First-principles data

Na2ZnCl4 (Pnma) / r²SCAN / vibrational entropy (50 K) 36.4 J/(mol K) / vibrational entropy (100 K) 98.7 J/(mol K) / vibrational entropy (200 K) 194.6 J/(mol K) / vibrational entropy (298 K) 259.0 J/(mol K) / vibrational entropy (600 K) 377.3 J/(mol K) / vibrational entropy (1000 K) 466.2 J/(mol K)
YbCu4Ag (F-43m) / r²SCAN / energy above hull 0.0 meV/atom / cohesive energy 3.59 eV/atom / states at Fermi level 0.71 per eV per atom / unenhanced Sommerfeld coefficient 10.02 mJ/(mol K²) / density 10.07 g/cm³ / formation energy with spin-orbit coupling -0.194 eV/atom; vs experimental value: Sommerfeld coefficient = 210 mJ/(mol K²)